DFT results

Crystal & Symmetry & Theory & Result \\
\hline
monoclinic CsPbCoCl₅ & No. 15 & r2SCAN+U+rVV10 & Cs-site V_zz 7.12 ×10²¹ V/m²; (V_xx − V_yy)/V_zz at the Cs site 0.65; Cs quadrupolar coupling constant C_Q (absolute value) 0.590 MHz; highest-frequency Cs NQR line 0.121 MHz; Pb-site V_zz -23.6 ×10²¹ V/m²; (V_xx − V_yy)/V_zz at the Pb site 0.32 \\
tetragonal Ti₄ZnAl₁₁ & No. 99 & r2SCAN meta-GGA & Zn-site V_zz 4.61 ×10²¹ V/m²; (V_xx − V_yy)/V_zz at the Zn site 0.00; Zn quadrupolar coupling constant C_Q (absolute value) 13.6 MHz; highest-frequency Zn NQR line 4.08 MHz \\
orthorhombic La₂PdO₄ & No. 64 & r2SCAN meta-GGA & La-site V_zz 9.16 ×10²¹ V/m²; (V_xx − V_yy)/V_zz at the La site 0.24; La quadrupolar coupling constant C_Q (absolute value) 45.6 MHz; highest-frequency La NQR line 9.72 MHz \\
Sr4GeBr4 & C2/m & r2SCAN+rVV10 & Ge-site V_zz 2.16 ×10²¹ V/m²; (V_xx − V_yy)/V_zz at the Ge site 0.77; Ge quadrupolar coupling constant C_Q (absolute value) 10.3 MHz; highest-frequency Ge NQR line 1.62 MHz \\
Tl2HfBr4F2 & C2/m & r2SCAN+rVV10 & Br-site V_zz 13.6 ×10²¹ V/m²; (V_xx − V_yy)/V_zz at the Br site 0.88; Br quadrupolar coupling constant C_Q (absolute value) 101 MHz; highest-frequency Br NQR line 56.8 MHz; F-site V_zz 2.34 ×10²¹ V/m²; (V_xx − V_yy)/V_zz at the F site 0.36 \\
tetragonal KNdTe₄ & No. 125 & r2SCAN+rVV10 & K-site V_zz -0.28 ×10²¹ V/m²; (V_xx − V_yy)/V_zz at the K site 0.00; K quadrupolar coupling constant C_Q (absolute value) 0.411 MHz; highest-frequency K NQR line 0.206 MHz; Te-site V_zz 72.4 ×10²¹ V/m²; (V_xx − V_yy)/V_zz at the Te site 0.16 \\
tetragonal K₂Na₄Be₂O₅ & No. 136 & r2SCAN meta-GGA & K-site V_zz 2.44 ×10²¹ V/m²; (V_xx − V_yy)/V_zz at the K site 0.65; K quadrupolar coupling constant C_Q (absolute value) 3.55 MHz; highest-frequency K NQR line 1.90 MHz; Be-site V_zz 1.24 ×10²¹ V/m²; (V_xx − V_yy)/V_zz at the Be site 0.29 \\
orthorhombic TlH₂SCl & No. 51 & r2SCAN+rVV10 & Tl-site V_zz 10.5 ×10²¹ V/m²; (V_xx − V_yy)/V_zz at the Tl site 0.19; H-site V_zz 1.90 ×10²¹ V/m²; (V_xx − V_yy)/V_zz at the H site 0.15; H quadrupolar coupling constant C_Q (absolute value) 0.131 MHz; highest-frequency H NQR line 0.103 MHz \\
Ac2InCrS6 & P21/c & r2SCAN meta-GGA & In-site V_zz 4.29 ×10²¹ V/m²; (V_xx − V_yy)/V_zz at the In site 0.63; In quadrupolar coupling constant C_Q (absolute value) 80.1 MHz; highest-frequency In NQR line 12.9 MHz; Cr-site V_zz 2.24 ×10²¹ V/m²; (V_xx − V_yy)/V_zz at the Cr site 0.16 \\
hexagonal LaGaSb₂ & No. 191 & r2SCAN+rVV10 & La-site V_zz 2.71 ×10²¹ V/m²; (V_xx − V_yy)/V_zz at the La site 0.65; La quadrupolar coupling constant C_Q (absolute value) 13.5 MHz; highest-frequency La NQR line 2.76 MHz; Ga-site V_zz -10.8 ×10²¹ V/m²; (V_xx − V_yy)/V_zz at the Ga site 0.62 \\
cubic Laves phase LuIr₂ & - & r2SCAN meta-GGA & Lu-site V_zz 0.00 ×10²¹ V/m² \\
tetragonal ScZrAs & No. 129 & r2SCAN meta-GGA & Sc-site V_zz -3.85 ×10²¹ V/m²; (V_xx − V_yy)/V_zz at the Sc site 0.00; Sc quadrupolar coupling constant C_Q (absolute value) 20.5 MHz; highest-frequency Sc NQR line 4.38 MHz; Zr-site V_zz -0.89 ×10²¹ V/m²; (V_xx − V_yy)/V_zz at the Zr site 0.00 \\
hexagonal Y₄C₂SbS & No. 187 & r2SCAN meta-GGA & C-site V_zz 0.34 ×10²¹ V/m²; (V_xx − V_yy)/V_zz at the C site 0.00; Sb-site V_zz -33.8 ×10²¹ V/m²; (V_xx − V_yy)/V_zz at the Sb site 0.00; Sb quadrupolar coupling constant C_Q (absolute value) 444 MHz; highest-frequency Sb NQR line 133 MHz \\
tetragonal Fr₂EuBr₄ & No. 139 & r2SCAN+rVV10 & Fr-site V_zz -5.90 ×10²¹ V/m²; (V_xx − V_yy)/V_zz at the Fr site 0.00; Eu-site V_zz -1.79 ×10²¹ V/m²; (V_xx − V_yy)/V_zz at the Eu site 0.00; Eu quadrupolar coupling constant C_Q (absolute value) 39.2 MHz; highest-frequency Eu NQR line 11.7 MHz \\
monoclinic RbTlMgCl₄ & No. 11 & r2SCAN+rVV10 & Rb-site V_zz -2.18 ×10²¹ V/m²; (V_xx − V_yy)/V_zz at the Rb site 0.08; Rb quadrupolar coupling constant C_Q (absolute value) 7.02 MHz; highest-frequency Rb NQR line 3.52 MHz; Tl-site V_zz -9.13 ×10²¹ V/m²; (V_xx − V_yy)/V_zz at the Tl site 0.59 \\
monoclinic Y₃CoRh & No. 11 & r2SCAN meta-GGA & Co-site V_zz -3.35 ×10²¹ V/m²; (V_xx − V_yy)/V_zz at the Co site 0.22; Co quadrupolar coupling constant C_Q (absolute value) 34.0 MHz; highest-frequency Co NQR line 7.25 MHz; Rh-site V_zz -7.93 ×10²¹ V/m²; (V_xx − V_yy)/V_zz at the Rh site 0.78 \\